* BaLaAuTeSe2 (Cmcm), holes: HSE06 + SOC Seebeck coefficient at 600 K (doping 1e+18 per cm³) 562 μV/K, Seebeck coefficient at 600 K (doping 1e+19 per cm³) 365 μV/K, Seebeck coefficient at 600 K (doping 1e+20 per cm³) 180 μV/K, Seebeck coefficient at 600 K (doping 1e+21 per cm³) 54 μV/K
* Cd3O2Cl2 (P21/c), holes: r2SCAN + SOC Seebeck coefficient at 600 K (doping 1e+18 per cm³) 731 μV/K, Seebeck coefficient at 600 K (doping 1e+19 per cm³) 533 μV/K, Seebeck coefficient at 600 K (doping 1e+20 per cm³) 337 μV/K, Seebeck coefficient at 600 K (doping 1e+21 per cm³) 159 μV/K
* CaCd2P2 (P-3m1), holes: HSE06 + SOC Seebeck coefficient at 600 K (doping 1e+18 per cm³) 604 μV/K, Seebeck coefficient at 600 K (doping 1e+19 per cm³) 407 μV/K, Seebeck coefficient at 600 K (doping 1e+20 per cm³) 218 μV/K, Seebeck coefficient at 600 K (doping 1e+21 per cm³) 70 μV/K
* BaZnO2 (Cmcm), electrons: r2SCAN + SOC Seebeck coefficient at 600 K (doping 1e+18 per cm³) -453 μV/K, Seebeck coefficient at 600 K (doping 1e+19 per cm³) -259 μV/K, Seebeck coefficient at 600 K (doping 1e+20 per cm³) -98 μV/K
* cadmium hexafluorozirconate (Fm-3m), n-type carriers: r2SCAN + SOC Seebeck coefficient at 600 K (doping 1e+18 per cm³) -538 μV/K, Seebeck coefficient at 600 K (doping 1e+19 per cm³) -341 μV/K, Seebeck coefficient at 600 K (doping 1e+20 per cm³) -159 μV/K, Seebeck coefficient at 600 K (doping 1e+21 per cm³) -42 μV/K
* HgZnSe2 (P-4m2), holes: HSE06 + SOC Seebeck coefficient at 600 K (doping 1e+18 per cm³) 557 μV/K, Seebeck coefficient at 600 K (doping 1e+19 per cm³) 364 μV/K, Seebeck coefficient at 600 K (doping 1e+20 per cm³) 198 μV/K, Seebeck coefficient at 600 K (doping 1e+21 per cm³) 79 μV/K
* Mg3TeSe2 (Cc), holes: r2SCAN + SOC Seebeck coefficient at 600 K (doping 1e+18 per cm³) 694 μV/K, Seebeck coefficient at 600 K (doping 1e+19 per cm³) 496 μV/K, Seebeck coefficient at 600 K (doping 1e+20 per cm³) 301 μV/K, Seebeck coefficient at 600 K (doping 1e+21 per cm³) 121 μV/K
* CaTi2O5 (Pmmn), n-type carriers: HSE06 + SOC Seebeck coefficient at 600 K (doping 1e+18 per cm³) -663 μV/K, Seebeck coefficient at 600 K (doping 1e+19 per cm³) -465 μV/K, Seebeck coefficient at 600 K (doping 1e+20 per cm³) -269 μV/K, Seebeck coefficient at 600 K (doping 1e+21 per cm³) -88 μV/K
* hexagonal tungsten trioxide (P6/mmm), holes: HSE06 + SOC Seebeck coefficient at 600 K (doping 1e+18 per cm³) 779 μV/K, Seebeck coefficient at 600 K (doping 1e+19 per cm³) 581 μV/K, Seebeck coefficient at 600 K (doping 1e+20 per cm³) 383 μV/K, Seebeck coefficient at 600 K (doping 1e+21 per cm³) 185 μV/K
* Y6NiBr10 (P-1), n-type carriers: HSE06 + SOC Seebeck coefficient at 600 K (doping 1e+18 per cm³) -645 μV/K, Seebeck coefficient at 600 K (doping 1e+19 per cm³) -449 μV/K, Seebeck coefficient at 600 K (doping 1e+20 per cm³) -258 μV/K, Seebeck coefficient at 600 K (doping 1e+21 per cm³) -87 μV/K
* Pt2NiGe (Fmmm), holes: HSE06 + SOC Seebeck coefficient at 600 K (doping 1e+18 per cm³) 29 μV/K, Seebeck coefficient at 600 K (doping 1e+19 per cm³) 29 μV/K, Seebeck coefficient at 600 K (doping 1e+20 per cm³) 34 μV/K, Seebeck coefficient at 600 K (doping 1e+21 per cm³) 58 μV/K
* La4TiO4Se4 (C2/m), n-type carriers: r2SCAN + SOC (remark: The undoped crystal's own electrons and holes change the coefficient by 10 μV/K or more up to 10¹⁸ per cm³ at 600 K and up to 10¹⁹ at 900 K, and the second set's often at heavier doping and lower temperature too. Those values hang on the gap, and on giving electrons and holes the same relaxation time. r2SCAN usually makes a gap too narrow. HSE06 gives these bands a gap of 1.42 eV) Seebeck coefficient at 600 K (doping 1e+19 per cm³) -447 μV/K, Seebeck coefficient at 600 K (doping 1e+20 per cm³) -246 μV/K, Seebeck coefficient at 600 K (doping 1e+21 per cm³) -29 μV/K
* Zr3Al4C6 (R-3m), electrons: r2SCAN + SOC (remark: The undoped crystal's own electrons and holes change the coefficient by 10 μV/K or more up to 10²¹ per cm³ at 300 K, up to 10²¹ at 600 K and up to 10²¹ at 900 K, and the second set's often at heavier doping and lower temperature too. Those values, of which some even have their sign reversed, hang on the overlap, and on giving electrons and holes the same relaxation time. r2SCAN can close a real gap. HSE06 gives these bands no gap) Seebeck coefficient at 600 K (doping 1e+20 per cm³) 3 μV/K, Seebeck coefficient at 600 K (doping 1e+21 per cm³) -1 μV/K
* CsGaS2-mC16, n-type carriers: HSE06 + SOC Seebeck coefficient at 600 K (doping 1e+18 per cm³) -652 μV/K, Seebeck coefficient at 600 K (doping 1e+19 per cm³) -456 μV/K, Seebeck coefficient at 600 K (doping 1e+21 per cm³) -105 μV/K
* lead(II) oxide (Pnma), holes: HSE06 + SOC Seebeck coefficient at 600 K (doping 1e+18 per cm³) 681 μV/K, Seebeck coefficient at 600 K (doping 1e+19 per cm³) 484 μV/K, Seebeck coefficient at 600 K (doping 1e+20 per cm³) 292 μV/K, Seebeck coefficient at 600 K (doping 1e+21 per cm³) 146 μV/K
* thortveitite-type calcium pyroarsenate, holes: r2SCAN + SOC Seebeck coefficient at 600 K (doping 1e+18 per cm³) 804 μV/K, Seebeck coefficient at 600 K (doping 1e+19 per cm³) 606 μV/K, Seebeck coefficient at 600 K (doping 1e+20 per cm³) 408 μV/K, Seebeck coefficient at 600 K (doping 1e+21 per cm³) 214 μV/K